First-principles data

Q: What does r²SCAN+U give for sigma-Ni2P2O7 (temperature: 500) (remark: without scattering by spins)?
A: The phonon thermal conductivity κph in the direction where it is highest, from the Boltzmann equation with r2SCAN+U at 500 K is 2.46 W/mK, the orientation-averaged κph at 500 K with all elements monoisotopic (Boltzmann transport, r2SCAN with a Hubbard U correction) is 2.27 W/mK, the lattice thermal conductivity along the a axis at 500 K from the Boltzmann transport equation with r2SCAN+U is 2.35 W/mK, the lattice contribution to the thermal conductivity along b at 500 K (Peierls–Boltzmann equation, r2SCAN with a Hubbard U correction) is 2.24 W/mK and the c-axis lattice thermal conductivity at 500 K from the Boltzmann transport equation with r2SCAN+U is 2.17 W/mK.